{"compound": "Cu2Ga2La", "space_group": "I4/mmm", "method": "PET-OMat-S (machine-learned potential)", "cell volume [Å³]": 187.2, "number of atoms in the cell": 10, "volume per atom [Å³]": 18.72}
{"compound": "In5Sb3Te3", "space_group": "Pmm2", "method": "r2SCAN", "cell volume (Z = 1) [Å³]": 403.8}